Compound	Space group	System	Functional	Remark	Result
AlB2As3	P63mc	on the lattice of AlB2P3	DFT (r2SCAN)	-	spectral reflectance at 589 nm 29.59 %; RI at 589 nm 3.374; k at 589 nm 0.185; RI at 193 nm 2.487; k at 193 nm 3.496
Mg2AgO6Cl	R3	-	SCAN	-	spectral reflectance at 589 nm 14.39 %; RI at 589 nm 1.469; k at 589 nm 0.876; RI at 193 nm 1.863; k at 193 nm 0.359
OTi2Zr2	P4/mmm	biaxially strained by +1.6% in the (110) plane	DFT (r2SCAN)	-	spectral reflectance at 589 nm 59.43 %; RI at 589 nm 3.174; k at 589 nm 3.724; RI at 193 nm 1.054; k at 193 nm 1.820
F2OTa	P4/mmm	-	DFT (PBEsol)	doubtful: two programs disagree under PBEsol	spectral reflectance at 589 nm 79.34 %; k at 589 nm 1.083
AlFe4Si3	P4/mmm	-2.4% (100) biaxial strain, out-of-plane dimension fixed	DFT (r2SCAN)	-	spectral reflectance at 589 nm 43.59 %; RI at 589 nm 3.868; k at 589 nm 1.931; RI at 193 nm 3.297; k at 193 nm 1.308
B2 RuTi	Pm-3m	sheared by +4.5% between the [110] and [001] axes	DFT (PBEsol)	-	spectral reflectance at 589 nm 58.76 %; RI at 589 nm 5.031; k at 589 nm 3.525; RI at 193 nm 0.871; k at 193 nm 2.646
antiperovskite InNSc3	-	under uniaxial strain of +1% in the [001] direction	DFT (PBEsol)	-	spectral reflectance at 589 nm 52.35 %; RI at 589 nm 4.193; k at 589 nm 2.869; RI at 193 nm 1.164; k at 193 nm 1.982
Ga4NP3	P3m1	under uniaxial strain of +2% in the [1-100] direction	LAK	-	spectral reflectance at 589 nm 25.37 %; RI at 589 nm 3.022; k at 589 nm 0.150; RI at 193 nm 2.174; k at 193 nm 2.747
SiSe2 (silicon diselenide)	Ibam	-	TASK	-	spectral reflectance at 589 nm 12.59 %; RI at 589 nm 2.100; k at 589 nm 0.000; RI at 193 nm 2.343; k at 193 nm 1.061
CuLaO3	R-3c	under uniaxial strain of +1% in the [11-20] direction	DFT (PBEsol)	-	spectral reflectance at 589 nm 43.81 %; RI at 589 nm 1.376; k at 589 nm 2.037; RI at 193 nm 2.018; k at 193 nm 0.705
TaPt2Ni	I4/mmm	-	DFT (r2SCAN)	-	spectral reflectance at 589 nm 53.13 %; RI at 589 nm 5.172; k at 589 nm 2.458; RI at 193 nm 1.353; k at 193 nm 2.261
Ruddlesden-Popper barium orthostannate	I4/mmm	+2% [110] uniaxial strain, lateral dimensions fixed	HSE06+BSE	-	spectral reflectance at 589 nm 13.18 %; RI at 589 nm 2.140
Al5Mn4Ni	P4/mmm	-	DFT (PBEsol)	-	spectral reflectance at 589 nm 50.08 %; RI at 589 nm 2.437; k at 589 nm 2.777; RI at 193 nm 2.022; k at 193 nm 2.500
CaSe2Y	R-3m	-	DFT (r2SCAN)	-	spectral reflectance at 589 nm 8.042 %; RI at 589 nm 1.110; k at 589 nm 0.613; RI at 193 nm 2.458; k at 193 nm 1.788